Calculated properties

* cubic LiZrRhSn in F-43m, cubic: MACE-MPA-0 (machine-learned potential) volume of the conventional unit cell (16 atoms) 267.9 Å³, volume per atom 16.74 Å³
* full-Heusler Ba2AuSb: PET-OMat-S+D3(BJ) (machine-learned potential) volume of the conventional unit cell (Z = 4) 550.6 Å³
* monoclinic Bi5SbSeTe8 in Cm, monoclinic: PET-OMat-S+D3(BJ) (machine-learned potential) volume of the conventional unit cell 984.9 Å³, number of atoms in the cell 30
* triclinic Tl2WO4 (thallium tungstate) in P-1, triclinic: r2SCAN+rVV10 volume of the conventional unit cell (14 atoms) 233.5 Å³, volume per atom 16.68 Å³
* orthorhombic BiMg2O2(AsO4) in Cmcm, orthorhombic: r2SCAN+rVV10 volume of the conventional unit cell 515.2 Å³, number of atoms in the cell 40
* triclinic Cu8FeGa7O16 in P1, triclinic: DFT-r2SCAN volume of the conventional unit cell (Z = 1) 374.7 Å³
* tetragonal BaAg6Bi2 in P4/mmm, tetragonal: r2SCAN+rVV10 volume of the conventional unit cell 216.1 Å³, number of atoms in the cell 9
* monoclinic KGdSeS in P2/m, monoclinic: MACE-MPA-0 (machine-learned potential) volume of the conventional unit cell (8 atoms) 229.6 Å³
* cubic LiCa4B3N6 in Im-3m, cubic: DFT-r2SCAN volume of the conventional unit cell (Z = 2) 355.6 Å³
* ErNiGe3 in Cmmm: DFT-PBE volume of the conventional unit cell 360.2 Å³, number of formula units Z 4
* trigonal TiMo3S2Se6 in P3m1, trigonal: GFN1-xTB (tight binding) (remark: doubtful: it relaxed to a cell whose proportions differ from the given one's by over 8%) volume of the conventional unit cell (12 atoms) 233.1 Å³
* trigonal Y3C2 in P-3m1, trigonal: rev-vdW-DF2 volume of the conventional unit cell (Z = 1) 102.6 Å³, volume per atom 20.52 Å³
* monoclinic BaLa5Ir3 in P21/m, monoclinic: DFT-r2SCAN volume of the conventional unit cell 637.0 Å³, number of formula units Z 2
* Ba4BiSb in Cmmm: MACE-MPA-0 (machine-learned potential) volume of the conventional unit cell 1071 Å³, number of formula units Z 4, volume per atom 44.62 Å³
* cubic NaPd in Fd-3m, cubic: DFT (LDA) volume of the conventional unit cell 265.1 Å³, number of atoms in the cell 16, volume per atom 16.57 Å³
* RhCo2 in P-3m1: DFT-PBEsol volume of the conventional unit cell 35.13 Å³, number of atoms in the cell 3, volume per atom 11.71 Å³
* Cu2HgGeSe2S2 in C2: DFT-r2SCAN volume of the conventional unit cell (Z = 2) 343.8 Å³
* rhombohedral Li7O3 in R-3, rhombohedral: DFT-r2SCAN volume of the conventional unit cell (hexagonal axes) 523.2 Å³, number of formula units Z 6
* tetragonal Ag5FCl4 in I4/mmm, tetragonal: PET-OMAD-S (machine-learned potential) volume of the conventional unit cell (20 atoms) 408.1 Å³
* α-tin: DFT-r2SCAN volume of the conventional unit cell 283.2 Å³, number of atoms in the cell 8, volume per atom 35.40 Å³
* tetragonal V2ON in P4/mmm, tetragonal: DFT-r2SCAN volume of the conventional unit cell (4 atoms) 35.19 Å³
* cubic Ti8C3N4 in P4332, cubic: DFT-r2SCAN volume of the conventional unit cell 627.6 Å³, number of atoms in the cell 60, volume per atom 10.46 Å³
* MgZn4HgO6 in C2: DFT-HSE06 volume of the conventional unit cell (24 atoms) 251.9 Å³
* orthorhombic CaHBr (calcium hydride bromide) in Cmcm, orthorhombic: r2SCAN+rVV10 volume of the conventional unit cell 251.9 Å³, number of formula units Z 4